{"formula": "Ca2GePt6", "sg": "C2/m", "case": "N_i defect", "xc": "r2SCAN", "binding energy of one added N atom [eV]": -1.54, "volume that one added N atom takes up [Å³]": 10.5, "change of the cell's net moment with one N atom added [μB]": 0.00}